Calculated properties

crystal	space group	method	direct absorption edge (α = 1 μm⁻¹) [eV]	theoretical offset of the absorption onset above the band gap [eV]	direct absorption edge (α = 10 μm⁻¹) [eV]	coefficient of direct absorption for 589 nm light [per μm]	ideal solar cell efficiency η (thickness L = 0.5 μm, direct absorption) [%]
Sr4NiO6	R-3c	r2SCAN+U shifted to the HSE06 gap	2.94	0.05	3.02	0.00	5.4
Li3Tl3CdBr8	R-3m, No. 166	r2SCAN+rVV10 shifted to the HSE06 gap	3.98	1.25	4.28	0.00	0.1
Ca2CrO4	Pna21	r2SCAN+U shifted to the HSE06 gap	3.71	0.24	4.07	0.00	0.5
K2TlLaBr6	R3	r2SCAN shifted to the HSE06 gap + spin-orbit coupling	4.77	0.10	5.02	0.00	0.0
CsSiH5	Imma, No. 74	r2SCAN shifted to the HSE06 gap	3.40	0.28	4.33	0.00	1.6
MgZnSe2	Pmc21, No. 26	r2SCAN+rVV10 shifted to the HSE06 gap	3.04	0.04	4.23	0.00	4.1
CuMoTeO6	P-421m, No. 113	r2SCAN+rVV10 shifted to the HSE06 gap	2.87	0.04	2.90	0.00	6.1
C20H12FeN8Pt	P-1, No. 2	r2SCAN+rVV10 shifted to the HSE06 gap	2.93	0.09	3.35	0.00	5.4
C18H12N2O4	P-1, No. 2	r2SCAN+rVV10 shifted to the HSE06 gap	4.48	0.24	4.65	0.00	0.0
C10H13ClN3O3P	P-1, No. 2	r2SCAN+rVV10 shifted to the HSE06 gap	4.16	0.02	4.26	0.00	0.0
Cr3(P2O7)2	P-1, No. 2	r2SCAN+U shifted to the HSE06 gap	3.05	0.03	5.76	0.00	2.8
CsPaUO6	Imma, No. 74	r2SCAN shifted to the HSE06 gap + spin-orbit coupling	3.63	0.08	4.49	0.00	0.8
FeAl2O4	P1, No. 1	r2SCAN+U shifted to the HSE06 gap	4.00	0.97	6.36	0.00	0.3
C12H16N2O3	P-1, No. 2	r2SCAN+rVV10 shifted to the HSE06 gap	5.52	0.11	5.58	0.00	0.0
C16H28CoN10O10	P-1, No. 2	r2SCAN+rVV10 shifted to the HSE06 gap	6.24	1.52	7.65	0.00	0.0
Li(H2SeO3)(HSeO3)	Pc	r2SCAN shifted to the HSE06 gap	6.01	0.15	6.27	0.00	0.0